Simulation summary

K$_3$TaO$_8$ (potassium tantalum oxide) (space group I$\bar{4}$2m, No. 121) by GGA-PBEsol => cell volume 359.7 Å³, number of atoms in the cell 24
Cu$_3$Sn intermetallic (space group Cmcm, No. 63) by r²SCAN => cell volume V 897.9 Å³, number of formula units Z 16
AgNi7Ta16O48 (space group P-1) by r2SCAN+U => cell volume V 824.4 Å³, number of formula units Z 1
Cs$_2$TiF$_6$ (cesium titanium fluoride) (space group P$\bar{3}$m1, No. 164) by r²SCAN => volume of the unit cell (9 atoms) 166.1 Å³, volume per atom 18.45 Å³
KMg$_2$(BF$_4$)F$_4$ (space group C2/m, No. 12) by r²SCAN => conventional cell volume 730.1 Å³, number of atoms in the cell 48
CdZrO$_2$Br$_2$ (space group P4mm, No. 99) by PBE+D3(BJ) => unit-cell volume 114.1 Å³, number of atoms in the cell 6
Ni$_5$Sn intermetallic (space group C2/m, No. 12) by GGA-PBEsol => cell volume V (Z = 2) 140.9 Å³
HfPt2S6 (space group P-31m) by r2SCAN+D3(BJ) => unit cell volume (9 atoms) 186.7 Å³, volume per atom 20.74 Å³
WPt intermetallic (space group Pmma, No. 51) by PET-OMAD-S (machine-learned potential) => conventional cell volume (4 atoms) 60.21 Å³
LaAgOSe (space group P3m1) by GGA-PBEsol => cell volume V 91.34 Å³, number of formula units Z 1
TcCoSi (technetium cobalt silicide) (space group Pnma, No. 62) by r²SCAN => unit cell volume 143.5 Å³, number of atoms in the cell 12, volume per atom 11.96 Å³
SrH$_2$ (strontium hydride) (space group Fm$\bar{3}$m, No. 225) by r²SCAN => unit cell volume (12 atoms) 201.2 Å³
PtSi2 (space group Pnnm) by TPSS => conventional cell volume 95.56 Å³, number of formula units Z 2
Rb2Ag2HfS4 (space group C222) by r²SCAN => unit cell volume (Z = 2) 498.6 Å³, volume per atom 27.70 Å³
HfNbF$_3$ (hafnium niobium fluoride) (space group Pmmm, No. 47) by r²SCAN => cell volume (Z = 1) 101.8 Å³
In$_2$AlGa$_2$P$_3$S$_3$ (space group Pmm2, No. 25) by GGA-PBEsol => cell volume V (Z = 1) 251.6 Å³
InB$_3$Sb$_2$As$_2$ (space group Cm, No. 8) by r²SCAN => cell volume V 306.6 Å³, number of atoms in the cell 16
CsBe2BO3F2 (space group R32) by r2SCAN+D3(BJ) => volume of the conventional unit cell (hexagonal axes, Z = 3) 361.1 Å³, volume per atom 13.37 Å³
TiTaB2 (space group Amm2) by r2SCAN+rVV10 => cell volume V 86.54 Å³, number of atoms in the cell 8
PtSe2 (space group R-3m) by HSE06+D3 => unit cell volume (hexagonal axes, Z = 3) 211.6 Å³, volume per atom 23.51 Å³
NaLiAu2Ge2 (space group Imm2) by r²SCAN => conventional cell volume 227.4 Å³, number of formula units Z 2, volume per atom 18.95 Å³
V$_2$AlC MAX phase by GGA-PBE => unit cell volume 96.00 Å³, number of formula units Z 2
Rb$_2$CaHgF$_6$ (rubidium calcium mercury fluoride) (space group Fm$\bar{3}$m, No. 225) by PET-MAD-S 1.6 (machine-learned potential) => volume of the unit cell (Z = 4) 725.4 Å³
MgSnF$_6$ (magnesium tin fluoride) (space group P$\bar{3}$1c, No. 163) by SevenNet-0 (machine-learned potential) => volume of the conventional unit cell 219.9 Å³, number of formula units Z 2, volume per atom 13.74 Å³